Simulation summary

C<sub>5</sub>H<sub>12</sub>BrNO (space group P2<sub>1</sub>/m) by r2SCAN+rVV10 → N quadrupolar coupling magnitude 1.31 MHz, highest zero-field quadrupole resonance frequency of the N nuclei 0.984 MHz, electric field gradient V<sub>zz</sub> at Br 6.28 ×10²¹ V/m², asymmetry parameter η of the Br EFG tensor 0.10, Br quadrupolar coupling magnitude 46.9 MHz, highest zero-field quadrupole resonance frequency of the Br nuclei 23.5 MHz
Sr<sub>3</sub>GaBi (space group C2/m) by r2SCAN+rVV10 → Bi quadrupolar coupling magnitude 168 MHz, highest zero-field quadrupole resonance frequency of the Bi nuclei 27.4 MHz
HfGa (space group I4<sub>1</sub>/amd) by r²SCAN → Ga quadrupolar coupling magnitude 11.1 MHz, highest zero-field quadrupole resonance frequency of the Ga nuclei 6.16 MHz
Nb<sub>3</sub>SIBr<sub>3</sub>Cl<sub>3</sub> (space group P3m1) by r2SCAN+rVV10 → Cl quadrupolar coupling magnitude 11.2 MHz, highest zero-field quadrupole resonance frequency of the Cl nuclei 5.64 MHz
HfNbMn (space group I4mm) by r²SCAN → Nb quadrupolar coupling magnitude 36.2 MHz, highest zero-field quadrupole resonance frequency of the Nb nuclei 6.03 MHz, electric field gradient V<sub>zz</sub> at Mn -0.49 ×10²¹ V/m², asymmetry parameter η of the Mn EFG tensor 0.00, Mn quadrupolar coupling magnitude 3.92 MHz, highest zero-field quadrupole resonance frequency of the Mn nuclei 1.18 MHz
LiCa<sub>2</sub>FeN<sub>2</sub> (space group P4<sub>2</sub>/mnm) by r²SCAN → Ca quadrupolar coupling magnitude 2.02 MHz, highest zero-field quadrupole resonance frequency of the Ca nuclei 0.432 MHz, electric field gradient V<sub>zz</sub> at Fe -18.8 ×10²¹ V/m², asymmetry parameter η of the Fe EFG tensor 0.11, electric field gradient V<sub>zz</sub> at N -1.58 ×10²¹ V/m², asymmetry parameter η of the N EFG tensor 0.56
Tutton salt Cs<sub>2</sub>Co(SO<sub>4</sub>)<sub>2</sub>·6H<sub>2</sub>O by r2SCAN+U → Co quadrupolar coupling magnitude 106 MHz, highest zero-field quadrupole resonance frequency of the Co nuclei 22.5 MHz, electric field gradient V<sub>zz</sub> at S -0.60 ×10²¹ V/m², asymmetry parameter η of the S EFG tensor 0.89, S quadrupolar coupling magnitude 1.01 MHz, highest zero-field quadrupole resonance frequency of the S nuclei 0.568 MHz
Ba<sub>2</sub>Ag<sub>6</sub>InAl (space group C2/m) by r²SCAN → In quadrupolar coupling magnitude 156 MHz, highest zero-field quadrupole resonance frequency of the In nuclei 26.0 MHz, electric field gradient V<sub>zz</sub> at Al 2.03 ×10²¹ V/m², asymmetry parameter η of the Al EFG tensor 0.28, Al quadrupolar coupling magnitude 7.19 MHz, highest zero-field quadrupole resonance frequency of the Al nuclei 2.13 MHz
LaTiNbO<sub>6</sub> (space group C2) by r²SCAN → Nb quadrupolar coupling magnitude 36.6 MHz, highest zero-field quadrupole resonance frequency of the Nb nuclei 5.82 MHz
Ca<sub>3</sub>Ru<sub>4</sub>Ge<sub>4</sub> (space group I-43m) by r²SCAN → Ru quadrupolar coupling magnitude 48.9 MHz, highest zero-field quadrupole resonance frequency of the Ru nuclei 14.7 MHz, electric field gradient V<sub>zz</sub> at Ge -10.0 ×10²¹ V/m², asymmetry parameter η of the Ge EFG tensor 0.00, Ge quadrupolar coupling magnitude 47.5 MHz, highest zero-field quadrupole resonance frequency of the Ge nuclei 7.91 MHz
ScHfRh<sub>4</sub>Si<sub>2</sub> (space group Amm2) by r²SCAN → Hf quadrupolar coupling magnitude 889 MHz, highest zero-field quadrupole resonance frequency of the Hf nuclei 173 MHz
RbBiGeSe<sub>3</sub> (space group P2<sub>1</sub>/m) by r2SCAN+rVV10 → Bi quadrupolar coupling magnitude 35.8 MHz, highest zero-field quadrupole resonance frequency of the Bi nuclei 5.58 MHz, electric field gradient V<sub>zz</sub> at Ge -9.10 ×10²¹ V/m², asymmetry parameter η of the Ge EFG tensor 0.20, Ge quadrupolar coupling magnitude 43.1 MHz, highest zero-field quadrupole resonance frequency of the Ge nuclei 7.17 MHz
CaRu<sub>2</sub>Zn<sub>3</sub> (space group P6/mmm) by r²SCAN → Ru quadrupolar coupling magnitude 96.5 MHz, highest zero-field quadrupole resonance frequency of the Ru nuclei 28.9 MHz, electric field gradient V<sub>zz</sub> at Zn 7.77 ×10²¹ V/m², asymmetry parameter η of the Zn EFG tensor 0.32, Zn quadrupolar coupling magnitude 22.9 MHz, highest zero-field quadrupole resonance frequency of the Zn nuclei 6.75 MHz
Cs<sub>2</sub>BaNb<sub>2</sub>O<sub>7</sub> (space group C2/m) by r²SCAN → Ba quadrupolar coupling magnitude 10.1 MHz, highest zero-field quadrupole resonance frequency of the Ba nuclei 5.07 MHz, electric field gradient V<sub>zz</sub> at Nb -11.0 ×10²¹ V/m², asymmetry parameter η of the Nb EFG tensor 0.14, Nb quadrupolar coupling magnitude 85.4 MHz, highest zero-field quadrupole resonance frequency of the Nb nuclei 14.2 MHz
NbVO<sub>4</sub> (space group C2/c) by r2SCAN+U → V quadrupolar coupling magnitude 9.54 MHz, highest zero-field quadrupole resonance frequency of the V nuclei 1.99 MHz
Ba<sub>5</sub>Sb<sub>2</sub>AsO (space group Cmc2<sub>1</sub>) by r2SCAN+rVV10 → O quadrupolar coupling magnitude 1.51 MHz, highest zero-field quadrupole resonance frequency of the O nuclei 0.442 MHz